Calculated properties

- tetragonal RbNa<sub>2</sub>NiO<sub>2</sub> in I4/mmm: r²SCAN with spin–orbit coupling magnetic anisotropy constant K 0.26 MJ/m³, MCA energy 0.16 meV per magnetic atom
- orthorhombic Cr<sub>2</sub>SeSCl<sub>2</sub> in Pmm2: r²SCAN with spin–orbit coupling magnetic anisotropy constant K 0.12 MJ/m³, MCA energy 0.048 meV per magnetic atom, spin contribution to the magnetization 0.56 T